Simulation summary

According to r²SCAN+SOC, Cd3HgZn2Te6 [Cm, No. 8] (remark: doubtful: it includes the strain energy of another functional's geometry) has an enthalpy of formation of -0.49 eV atom⁻¹. At the hybrid DFT (HSE06) level, cubic SrMnO3 shows an enthalpy of formation of -2.26 eV atom⁻¹. According to DFT (r2SCAN), Ti5Au2C3 [R-3m, No. 166] has an enthalpy of formation of -0.80 eV atom⁻¹. According to DFT (r2SCAN), EuPtTiTe5 [P21/m, No. 11] has an enthalpy of formation of -0.88 eV atom⁻¹. According to hybrid DFT (HSE06), Pb8U3Te5O32 [P-1, No. 2] has an enthalpy of formation of -1.64 eV atom⁻¹. According to DFT (r2SCAN), Ca2YO3 [Immm, No. 71] has an enthalpy of formation of -3.13 eV atom⁻¹. According to SevenNet-0 (machine-learned potential), ringwoodite (Mg2SiO4) has an enthalpy of formation of -2.78 eV atom⁻¹. Experimentally, it has a formation enthalpy of -2127 kJ/mol (ringwoodite, 298 K). At the r²SCAN+rVV10 level, alpha-BaZn2As2 [Pnma] shows an enthalpy of formation of -0.85 eV atom⁻¹.